Q: What does PBEsol give for TlAgSnFCl5 (Imm2) (remark: doubtful: the cell and its end members may not have kept one structure)?
A: The E$_{mix}$ (ref. Tl$_{2}$SnFCl$_{5}$ and Ag$_{2}$SnFCl$_{5}$, both I4mm) is -3.493 meV atom⁻¹.